## YCuAuGa2 (P4/nmm)
r2SCAN meta-GGA results
plasma frequency: 5.91 eV
rms Fermi velocity: 7.43 ×10⁵ m/s
resistivity times mean free path: 11.0 ×10⁻¹⁶ Ω m²
lowest plasma frequency: 5.38 eV
highest plasma frequency: 6.16 eV
resistivity times mean free path along best axis: 10.0 ×10⁻¹⁶ Ω m²

## CoTi₅N₆ (C2/m, no. 12)
r2SCAN meta-GGA results
plasma frequency: 2.29 eV
rms Fermi velocity: 2.33 ×10⁵ m/s
resistivity times mean free path: 23.8 ×10⁻¹⁶ Ω m²
lowest plasma frequency: 1.26 eV
highest plasma frequency: 3.07 eV
resistivity times mean free path along best axis: 14.4 ×10⁻¹⁶ Ω m²

## Zr₄Mo₂Ga₃C₃ (C2/c, no. 15)
r2SCAN meta-GGA results
plasma frequency: 2.40 eV
rms Fermi velocity: 3.32 ×10⁵ m/s
resistivity times mean free path: 29.9 ×10⁻¹⁶ Ω m²
lowest plasma frequency: 1.79 eV
highest plasma frequency: 2.91 eV
resistivity times mean free path along best axis: 21.3 ×10⁻¹⁶ Ω m²

## LaNiAg (Cmcm, no. 63)
r2SCAN meta-GGA results
plasma frequency: 3.89 eV
rms Fermi velocity: 4.08 ×10⁵ m/s
resistivity times mean free path: 14.5 ×10⁻¹⁶ Ω m²
lowest plasma frequency: 3.47 eV
highest plasma frequency: 4.21 eV
resistivity times mean free path along best axis: 13.4 ×10⁻¹⁶ Ω m²